DFT results

According to LDA, InKCl3 (space group R-3, no. 148) has a lowest optical phonon frequency at Γ (imaginary shown as negative) of 54.51 1/cm.
According to rVV10, 1T-NbTe2 (space group P-3m1, no. 164) (at 2 GPa) has a lowest optical phonon frequency at Γ (imaginary shown as negative) of 107.3 1/cm.
According to HISS, AlMo (space group Cmcm, no. 63) has a lowest optical phonon frequency at Γ (imaginary shown as negative) of -40.53 1/cm.
At the GGA-PBEsol level, Ir2Y2Mg (space group Immm, no. 71) (at 1.5 GPa) shows a lowest optical phonon frequency at Γ (imaginary shown as negative) of 95.55 1/cm.
According to GFN1-xTB (tight binding), GaIn4P4As (space group I-4m2, no. 119) has a lowest optical phonon frequency at Γ (imaginary shown as negative) of 30.17 1/cm.
According to r²SCAN, Al3Au4 (space group I4/mmm, no. 139) (+5.4% shear strain between [110] and [001]) has a lowest optical phonon frequency at Γ (imaginary shown as negative) of 39.86 1/cm.
According to PET-OMat-S (machine-learned potential), Nb2WTaC4 (space group P3m1, no. 156) has a lowest optical phonon frequency at Γ (imaginary shown as negative) of 85.72 1/cm.
At the GGA-PBEsol level, NbFr2SeCl5 (space group I4mm, no. 107) (+3% uniaxial strain along [001]) shows a lowest optical phonon frequency at Γ (imaginary shown as negative) of 31.42 1/cm, an average high-frequency dielectric constant of 3.567, a n_avg (long-wavelength limit, mean over directions) of 1.889 and an extraordinary minus ordinary refractive index of 0.085.
At the HSE12s+SOC level, VGe2 (space group I4/mmm) (+5.4% shear strain between [001] and [110]) shows a lowest optical phonon frequency at Γ (imaginary shown as negative) of 165.4 1/cm.
At the r²SCAN level, CrNb3C4 (space group Pm-3m, no. 221) (+1% biaxial strain in the (001) plane) shows a lowest optical phonon frequency at Γ (imaginary shown as negative) of 185.4 1/cm.
At the GGA-PBEsol level, Y2NBi (space group P4/nmm, no. 129) (-2% biaxial strain in the (110) plane) shows a lowest optical phonon frequency at Γ (imaginary shown as negative) of 49.50 1/cm.
At the LDA level, AlAuS2 (space group I-42d, no. 122) shows a lowest optical phonon frequency at Γ (imaginary shown as negative) of -31.08 1/cm.
According to GGA-PBEsol, NbCu2Pt (space group P4/mmm) has a lowest optical phonon frequency at Γ (imaginary shown as negative) of 82.07 1/cm.
At the SG4 level, InLa (space group Cmcm, no. 63) shows a lowest optical phonon frequency at Γ (imaginary shown as negative) of 54.44 1/cm.
According to PET-OMat-S (machine-learned potential), YCsS2 (space group P63/mmc, no. 194) has a lowest optical phonon frequency at Γ (imaginary shown as negative) of 41.75 1/cm.
According to HSE, SnNi (space group P63/mmc, no. 194) has a lowest optical phonon frequency at Γ (imaginary shown as negative) of 135.7 1/cm.
At the HSE level, ZnLiRbF6 (space group P312, no. 149) (on the lattice of RbLiHgF6) (remark: doubtful: a missing or small moment may come from starting with too little spin, or none) shows a lowest optical phonon frequency at Γ (imaginary shown as negative) of -440.6 1/cm.
According to optB88-vdW, BaClBr (space group R-3m, no. 166) has a lowest optical phonon frequency at Γ (imaginary shown as negative) of 44.95 1/cm.
According to GFN1-xTB (tight binding), rock-salt InN (+1% uniaxial strain along [111], other dimensions held) has a lowest optical phonon frequency at Γ (imaginary shown as negative) of 250.4 1/cm.
At the LDA level, Ga2Sr3O6 (space group I4/mmm, no. 139) shows a lowest optical phonon frequency at Γ (imaginary shown as negative) of 86.59 1/cm, an average high-frequency dielectric constant of 4.152, a n_avg (long-wavelength limit, mean over directions) of 2.038 and an extraordinary minus ordinary refractive index of -0.082.
At the GGA-PBEsol level, CaBiO3 (space group R3) (at 15 GPa) shows a lowest optical phonon frequency at Γ (imaginary shown as negative) of 120.2 1/cm, an average high-frequency dielectric constant of 5.345, a n_avg (long-wavelength limit, mean over directions) of 2.312 and an extraordinary minus ordinary refractive index of -0.047.
According to Stillinger-Weber (force field), HgZnSe2 (space group Pmc21) has a lowest optical phonon frequency at Γ (imaginary shown as negative) of 47.72 1/cm.
According to GGA-PBEsol, In2B4As3Bi3 (space group P3m1, no. 156) has a lowest optical phonon frequency at Γ (imaginary shown as negative) of 29.01 1/cm.
At the GGA-PBEsol level, AlZn2 (space group C2/m, no. 12) shows a lowest optical phonon frequency at Γ (imaginary shown as negative) of 65.86 1/cm.